Simulation summary

When EuNi2In2 (C2/m) is calculated with r2SCAN meta-GGA (remark: another spin order may be lower), the total spin moment is 6.96 μB per formula unit.

When AgScSe₂ (P2₁2₁2₁) is calculated with r2SCANh, the magnetic moment is 0.00 μB per formula unit.

When PtSb₂S₄ (P4/ncc) is calculated with HSE06+D3, the total magnetic moment per formula unit is 0.00 μB.

When CdO2 (Cmce) is calculated with r2SCAN meta-GGA, the total magnetic moment is 0.00 μB/formula unit.

When Ir₂SnSi (Pmmn) is calculated with r2SCAN meta-GGA, the net moment is 0.00 μB/formula unit.

When CuNiS6 (Pnn2) is calculated with r2SCAN+rVV10, the magnetic moment is 0.00 μB per formula unit.

When ZrB (Pmmm) is calculated with DFT (PBE), the net magnetic moment is 0.00 μB per formula unit.

We ran r2SCAN meta-GGA on LiAlGe₂Si₅As₂ (C2/m) and found that its magnetic moment is 0.00 μB/formula unit.

When ScHf₆TaGe₁₆ (Cmm2) is calculated with r2SCAN meta-GGA, the net moment per formula unit is 0.00 μB.

We ran HSE06 hybrid DFT on Ca2RhF8 (C2/m) and found that its magnetic moment is 1.00 μB/formula unit.

When pyrochlore Yb₂Ti₂O₇ is calculated with r2SCAN0, the net magnetic moment is 2.00 μB/formula unit.

When BeS (Cc) is calculated with r2SCAN meta-GGA, the magnetic moment is 0.00 μB/formula unit.

When Ba₃PbNd₈Pd₄O₂₀ (Pnc2) is calculated with r2SCAN meta-GGA (remark: 4f moments left out), the net magnetic moment per f.u. is 0.00 μ_B.

When SrZnBr₄ (P-42₁c) is calculated with r2SCAN+rVV10, the M_tot is 0.00 μB per formula unit.

We ran r2SCAN meta-GGA on Ru₃Pd (P6₃/mmc) and found that its magnetic moment is 0.00 μB per formula unit.

We ran HSE06 hybrid DFT on Cs2NaAgCl6 (Fm-3m) and found that its total spin moment per formula unit is 0.00 μB.

We ran r2SCAN meta-GGA on Rb₃Co₂O₄ (Cmcm) (remark: another spin order may be lower) and found that its net moment is 3.01 μB/formula unit.

We ran r2SCAN+rVV10 on AgTcCl₆ (C2) and found that its total spin moment is 2.0 μB per formula unit.

When GdSBr (P4/nmm) is calculated with DFT-LDA (remark: another spin order may be lower), the magnetic moment per formula unit is 7.00 μB.

When EuSi₃ (P4/mmm) is calculated with DFT (PBEsol), the net magnetic moment is 0.00 μB/formula unit.

We ran r2SCAN+rVV10 on Th₃B₂C₃ (Cmmm) and found that its total spin moment per formula unit is 0.00 μB.

We ran HSE06 hybrid DFT on LiTaO₃ (Pnma) and found that its M_tot is 0.00 μB per formula unit.

When IrCuO₄ (Cmmm) is calculated with HSE12s (remark: other calculations of this phase find no net moment), the magnetic moment per formula unit is 1.97 μB.

We ran HSE06 hybrid DFT on URuGa₅ (P4/mmm) (remark: not the ground state) and found that its total magnetic moment per formula unit is 2.25 μB.

When Ti₂AgAu₃Ga₂ (P4mm) is calculated with r2SCAN meta-GGA (remark: another spin order may be lower), the total magnetic moment per formula unit is 2.19 μB.

When Ca₂SnAsS₆O₂₄ (R3) is calculated with r2SCANh, the net magnetic moment per f.u. is 0.00 μ_B.

When Mg5Sn3(CN2)2N6 (R-3m) is calculated with DFT (PBEsol), the total magnetic moment is 0.00 μB per formula unit.

We ran WC on MnCo₃ (R-3m) and found that its total magnetic moment is 7.25 μB per formula unit.

We ran vdW-DF-cx on Li₂BaGeS₄ (I-42m) and found that its total spin moment is 0.00 μB/formula unit.

When Mn₂Pb₃Se₃Te₂ (R-3m) is calculated with r2SCAN meta-GGA (remark: another spin order may be lower), the net magnetic moment is 10.0 μB per formula unit.

We ran r2SCAN meta-GGA on B2 NiMn and found that its net moment per formula unit is 4.82 μB.

We ran DFT-LDA on Mn2Fe3PdNi4 (P4mm) (remark: another spin order may be lower) and found that its magnetic moment per formula unit is 18.05 μB.